Computed values

hcp Zn [P6_3/mmc]; LAK; elastic tensor component C66: 70.7 GPa [measured: C66 63.6 GPa (hcp, 295 K)]